Zr3TiO8 (space group I-42m), Eu on Zr's site, site 2a at 0 0 0 / r2SCAN with HSE06 band edges / N$_{unpaired}$ (q = 0): 5 / N$_{unpaired}$ (q = -1): 6 / N$_{unpaired}$ (q = -2): 7
BaAg2SiO4 (space group I-42m) / r2SCAN / electron band mass: 0.37 mₑ
trigonal rubidium lead tin chloride Rb$_3$PbSn$_2$Cl$_9$ (space group P$\bar{3}$m1) / r2SCAN+rVV10 / calculated minimum direct band gap: 1.32 eV / calculated E$_{gap}$ with SO coupling: 0.63 eV
rhombohedral barium copper fluoride BaCuF$_6$ (space group R$\bar{3}$m) / r2SCAN / calculated bandgap: 0.00 eV
Sc4CoIn (space group Immm) / r2SCAN / average Bader volume of Sc: 14.6 Å^3 / average Bader volume of Co: 25.0 Å^3 / average Bader volume of In: 44.4 Å^3
monoclinic silver uranium bromide AgUBr$_5$ (space group C2/c) / r2SCAN+rVV10 / net spin moment: 0.29 μB/atom
orthorhombic hafnium oxide (space group Pca2$_1$), substitutional yttrium on the hafnium site (Y$_{\mathrm{Hf}}$) / r2SCAN (remark: the host may rearrange around Y_Hf(+1)) / (1+/0) thermodynamic transition level above the valence band edge: -0.12 eV
monoclinic Cr-Co-Ni compound CrCoNi$_3$ (space group P2$_1$/m) / r2SCAN with spin–orbit coupling / Co orbital moment for magnetization along the b axis: 0.069 μ_B